Compound & Space group & Case & Method & Remark & Dissociative chemisorption energy of H₂O with fragments on neighbouring sites at the r²SCAN level [eV] \\
\hline
L10 CuAu & P4/mmm & (101) surface & r²SCAN & on (101), O next to Cu, H to Au and Cu & 0.53 \\